Ag₅In₂Sn (space group I4/mmm, no. 139) by r2SCAN meta-GGA (remark: elastically unstable) → stiffness matrix element C11 68.5 GPa, stiffness matrix element C12 79.2 GPa, stiffness matrix element C13 72.9 GPa, stiffness matrix element C33 109 GPa, stiffness matrix element C44 33.1 GPa, stiffness matrix element C66 9.3 GPa
CaAl₂F₈ (space group C2/c, no. 15) by r2SCAN meta-GGA → stiffness matrix element C44 34.0 GPa, stiffness matrix element C55 36.7 GPa, stiffness matrix element C66 27.4 GPa, stiffness matrix element C15 -40.4 GPa, stiffness matrix element C25 -10.6 GPa, stiffness matrix element C35 -31.8 GPa